We ran GGA-PBEsol on delafossite CuInO2 (space group No. 166) (P = 1.5 GPa) and found that its entropy at 298.15 K is 96.36 J/(mol K).
When Au2BiSn (space group P-6m2) is calculated with GGA-PBEsol, the entropy at 298.15 K is 207.72 J/(mol K).
When PdHg2 (space group P4/mmm) is calculated with PET-OMAD-S (machine-learned potential), the entropy at 298.15 K is 149.97 J/(mol K).
We ran GGA-PBEsol on wurtzite ZnTe (space group No. 186) and found that its entropy at 298.15 K is 82.26 J/(mol K). Measurements on ZnTe (zincblende, F-43m) find a standard entropy of 18.68 cal/(mol K) (298 K).